DFT results

r2SCAN meta-GGA run on LuNiGa5 (space group P4/mmm) finished: width of the energy window where the principal components of Re ε differ in sign = 0.00 eV, C*_ab = 2, lightness in CIE L*a*b* colour space = 82, CIELAB a* = -1, color coordinate b* = -1, smallest principal plasma frequency ħω_p = 4.48 eV